Simulation summary

Mg2SnBi (P4/mmm)
functional: r2SCAN+rVV10
nearest neighbours (Mg–Bi): 3.21 Å
nearest neighbours (Mg–Sn): 3.21 Å

Ti<sub>2</sub>Mn<sub>4</sub>Al<sub>3</sub>C<sub>3</sub> (C2/c)
functional: r2SCAN meta-GGA
plasma frequency: 1.88 eV
rms Fermi velocity: 2.04 ×10⁵ m/s
resistivity times mean free path: 31.6 ×10⁻¹⁶ Ω m²
lowest plasma frequency: 1.13 eV
highest plasma frequency: 2.19 eV
resistivity times mean free path along best axis: 24.9 ×10⁻¹⁶ Ω m²

GaCr<sub>3</sub>VTe<sub>8</sub> (R3m), at 300 K
functional: r2SCAN+rVV10
median free path (heat carriers): 29 nm
median speed (heat carriers): 1.8 km/s
median lifetime (heat carriers): 13 ps

SrBiAuSe<sub>3</sub> (P2<sub>1</sub>/m)
functional: r2SCAN+rVV10
states at the Fermi level per eV per atom of its element (Sr 4d): 0.022
states at the Fermi level per eV per atom of its element (Bi 6s): 0.001
states at the Fermi level per eV per atom of its element (Bi 6p): 0.009
states at the Fermi level per eV per atom of its element (Au 5d): 0.12
states at the Fermi level per eV per atom of its element (Se 4p): 0.084